Simulation summary

When La₆Mg₂₂Al in Fm3̄m, cubic is calculated with r2SCAN meta-GGA, the CV,m at 50 K is 212 J/(mol K), the CV,m at 100 K is 464 J/(mol K), the CV,m at 200 K is 638 J/(mol K), the CV,m at 298 K is 682 J/(mol K), the CV,m at 600 K is 713 J/(mol K) and the CV,m at 1000 K is 719 J/(mol K).